DFT (r2SCAN) predicts that Mg3Cd2ZnS6 (No. 156) has a cell volume V of 276.6 Å³ and a number of formula units Z of 1.